crystal & space group & system & method & remark & E$_{form}$ [eV per atom] \\
\hline
In$_{0.867}$Ru$_{0.133}$Sb & F-43m, no. 216 & random solid solution & r²SCAN+rVV10 & - & -0.07 \\
YAl$_3$S$_6$ & Pbca, no. 61 & - & r²SCAN+rVV10 & - & -1.52 \\
Tl$_3$CuBr$_9$ & Cc, no. 9 & - & r²SCAN+U+rVV10 & - & -0.55 \\
BaZr(BO$_3$)$_2$ & R-3c, no. 167 & - & r²SCAN & - & -3.18 \\
AgAlSeS & I2$_1$2$_1$2$_1$, no. 24 & - & r²SCAN & - & -0.82 \\
Hf$_2$Ag & I4/mmm, no. 139 & - & r²SCAN & - & -0.10 \\
NbO(AsO$_4$) & P4/n, no. 85 & - & r²SCAN & - & -2.11 \\
CsHgScTe$_3$ & Cmcm, no. 63 & - & r²SCAN & - & -1.05 \\
Cs$_2$HgGeSe$_4$ & C2/c, no. 15 & - & r²SCAN+rVV10 & - & -0.87 \\
Ta2Ru4CuGe & P4/mmm & - & r²SCAN & - & -0.38 \\
Sc$_4$Pt$_3$In & R-3m, no. 166 & - & GGA-PBEsol & - & -1.02 \\
CoFeMn$_{4}$Ge$_{2}$ & P$\bar{4}$m2 & 1 + 1 superlattice & optB86b-vdW & doubtful: it includes the strain energy of another functional's geometry & -0.16 \\
Fe5Ni3 & P4/mmm & - & r²SCAN & - & -0.06 \\
PbLi$_4$P$_2$ & Cmmm, no. 65 & - & rev-vdW-DF2 & - & -0.28 \\
NiTa$_2$O$_6$ & Cmmm, no. 65 & - & r²SCAN & not the ground state & -2.67 \\
Nb2FeGe2 & C2/m & - & r²SCAN & - & -0.27 \\
Ni$_2$CoCu$_5$Al$_8$ & Amm2, no. 38 & - & BEEF-vdW & doubtful: it includes the strain energy of another functional's geometry & -0.36 \\
wolframite InTaO$_4$ & P2/c, no. 13 & - & r²SCAN+rVV10, corrected for spin-orbit coupling & - & -2.68 \\
K$_3$IrBr$_6$ & P2$_1$/c, no. 14 & - & r²SCAN+rVV10 & - & -1.31 \\
HfTa$_5$W$_6$ & Immm, no. 71 & - & r²SCAN & - & -0.04 \\
CoPdGe$_2$Si$_2$ & R-3m, no. 166 & - & HSE & - & -0.20 \\
TiNb$_3$S$_8$ & P-3m1, no. 164 & - & r²SCAN+D3(BJ) & - & -1.33 \\
ZrSn2S2Se4 & P-3m1 & - & r²SCAN & doubtful: it includes the strain energy of another functional's geometry & -0.83 \\
La$_2$Bi & I4/mmm, no. 139 & - & r²SCAN+rVV10 & - & -0.93 \\